{"compound": "IGZO", "space_group": "P2/m, no. 10", "system": "tungsten substitutional on indium neighboring a lithium substitutional on zinc, modeled as an ordered alloy", "method": "DFT-HSE06", "total magnetization for charge state q = +2 [μ_B]": 0, "total magnetization for charge state q = +1 [μ_B]": 1, "total magnetization for charge state q = 0 [μ_B]": 2}
{"compound": "alpha-quartz SiO2", "space_group": "P3221", "system": "interstitial K", "method": "DFT-HSE06", "total magnetization for charge state q = +1 [μ_B]": 0}